Calculated properties

r2SCAN with spin–orbit coupling predicts that conduction-band electrons in Cs2 H6 Pt1 in Fm-3m, No. 225 has a highest power factor over relaxation time (300 K) of 15 ×10¹⁰ W/(m K² s), a highest power factor over relaxation time (600 K) of 37 ×10¹⁰ W/(m K² s) and a highest power factor over relaxation time (900 K) of 54 ×10¹⁰ W/(m K² s).

HSE06 with spin–orbit coupling predicts that conduction-band electrons in B10 Ba2 H2 Na2 O19 in C2, No. 5 has a Seebeck coefficient at 300 K (doping 1e+18 per cm³) of -437 μV/K, a Seebeck coefficient at 300 K (doping 1e+19 per cm³) of -244 μV/K, a Seebeck coefficient at 300 K (doping 1e+20 per cm³) of -87 μV/K and a Seebeck coefficient at 300 K (doping 1e+21 per cm³) of -18 μV/K.

r²SCAN gives As2 Ca1 Ni1 Pd1 in I-4m2, No. 119 a quadrupole coupling size (Ni) of 5.01 MHz, a highest NQR line (Ni) of 2.51 MHz, a field gradient Vzz (As) of 13.6 ×10²¹ V/m², a field gradient's asymmetry (As) of 0.18, a quadrupole coupling size (As) of 102 MHz and a highest NQR line (As) of 51.3 MHz.

HSEsol predicts that Ge2 Pd2 Pt1 in Cmc21, No. 36 has a theoretical band gap of 0.00 eV.

r2SCAN+rVV10 gives Cd1 Pb2 S3 in P21/m, No. 11 a theoretical band gap of 1.28 eV.

r²SCAN gives N1 Sr3 Tl1 in C2/m, No. 12 a shear modulus of 11 GPa and a Young's modulus of 29 GPa.

PBEsol+U gives Ba1 Fe4 O8 Sr1 in P-31m, No. 162 a static permittivity of 24.1.

r2SCAN with HSE06 band edges gives V_Ti in Mg2 O4 Ti1 in P4122, No. 91 (at the defect's most favorable μ limit) (remark: further charges may be stable) a formation energy with Fermi level in mid gap of 5.73 eV.

PBEsol+DMFT gives As2 Hf6 Mn1 in P-62m, No. 189 a theoretical band gap of 0.00 eV.

r²SCAN predicts that Al5 Ni4 Zn1 in P4/mmm, No. 123 has a unscreened plasma energy of free electrons of 5.87 eV, a least unscreened plasma energy over polarisations of 5.39 eV, a lowest plasmon of 17.67 eV, a plasmonic quality −ε1/ε2 at 633 nm of 0.69, a sunlight absorbed by an opaque piece of 34 % and a daylight through a 10 nm film of 30 %.

r2SCAN+rVV10 gives a neutral Xe interstitial in HfMoO4 in I41/amd (24-atom cell) (remark: doubtful) a theoretical widest gap near the Fermi level of 0.805 eV and a theoretical gap between filled and empty levels of 0.537 eV.

r²SCAN predicts that Cr1 S6 Zr3 in R-3, No. 148 has a shear modulus of 42.7 GPa, a Young's modulus of 103 GPa, a Poisson ratio of 0.20, a density of 4.19 g/cm³, a hydrostatic bulk modulus of 55.5 GPa and a universal anisotropy index of 0.37.

r²SCAN predicts that Ba2 Hg1 P2 in Cmc21, No. 36 has a mean electron mass of 0.22 electron masses.

r²SCAN predicts that tetragonal PbTeO3 (remark: signs depend on the cell's orientation) has an electrons' part of the Pockels coefficient (r33) of 0.08 pm/V, an electrons' part of the Pockels coefficient (r13) of 0.15 pm/V, an electrons' part of the Pockels coefficient (r51) of 0.16 pm/V and an electrons' part of the Pockels coefficient (r41) of 0.00 pm/V.

MACE-MPA-0 (machine-learned potential) predicts that CsMoTeO6 in P312 has a bulk modulus of 49 GPa.

r2SCAN+U+rVV10 gives Cl5 I2 Mn2 Rb3 in I4/mmm, No. 139 a volume of 29.9 Å³ per atom.

r²SCAN predicts that Mn3Al2Si3 in P-1 has a states at the Fermi level per eV per atom of its element (Mn 3d) of 0.59, a states at the Fermi level per eV per atom of its element (Al 3p) of 0.085 and a states at the Fermi level per eV per atom of its element (Si 3p) of 0.090.

r2SCAN+rVV10 predicts that La1 Te5 Y4 in Immm, No. 71 has a unscreened plasma energy of free electrons of 5.25 eV, a least unscreened plasma energy over polarisations of 5.07 eV, a lowest plasmon of 15.69 eV, a plasmonic quality −ε1/ε2 at 633 nm of 0.56, a sunlight absorbed by an opaque piece of 44 % and a daylight through a 10 nm film of 75 %.

r2SCAN+rVV10 gives amorphous In65Zn35 oxide (remark: a learned potential made the glass; this method failed its lab check; its conductivities tend to be low) a Allen-Feldman thermal conductivity (100 K) of 0.472 W/(m K), a Allen-Feldman thermal conductivity (150 K) of 0.614 W/(m K), a Allen-Feldman thermal conductivity (200 K) of 0.709 W/(m K), a Allen-Feldman thermal conductivity (250 K) of 0.773 W/(m K), a Allen-Feldman thermal conductivity (400 K) of 0.867 W/(m K) and a Allen-Feldman thermal conductivity (500 K) of 0.894 W/(m K).

r2SCAN+rVV10 predicts that Tl2CN2 in P-1 has an elastic constant (C45) of -2.0 GPa, an elastic constant (C46) of 1.1 GPa and an elastic constant (C56) of 1.3 GPa.

r2SCAN+rVV10 gives C12H8ClN3OS in P-1, No. 2 an energy of formation of -0.01 eV per atom.

r2SCAN+U predicts that Ba4 O12 Sr1 U3 in C2, No. 5 has a mean electron mass of 3.10 electron masses.

r2SCAN+U predicts that suzukiite (BaVSi2O7) (T = 600 K) has a lattice thermal conductivity (a) of 4.0 W/(m K), a lattice thermal conductivity (b) of 1.9 W/(m K) and a lattice thermal conductivity (c) of 4.2 W/(m K).

r²SCAN predicts that Sc3 Se4 in C2/m, No. 12 has an energy of formation of -1.97 eV per atom.